At the PBEsol level, tetragonal TiRhCuAl [P4mm, No. 99] shows a lowest optical phonon at the zone centre (negative if imaginary) of 130.3 cm⁻¹.